{"formula": "RhTa", "sg": "Cmcm, No. 63", "xc": "DFT-r2SCAN", "volume of the conventional unit cell (8 atoms) [Å³]": 128.1}
{"formula": "FH₇Lu₈O₈", "sg": "R3m, No. 160", "xc": "DFT-HSE06", "cell volume (hexagonal axes) [Å³]": 859.2, "number of atoms in the cell": 72}
{"formula": "HfTaC2", "sg": "P-4m2", "xc": "r2SCAN+rVV10", "unit cell volume [Å³]": 58.98, "number of formula units Z": 1, "volume per atom [Å³]": 14.75}
{"formula": "RbS₂Sm", "sg": "R3̄m, No. 166", "xc": "DFT-r2SCAN", "volume of the conventional unit cell (hexagonal axes) [Å³]": 343.9, "number of atoms in the cell": 12}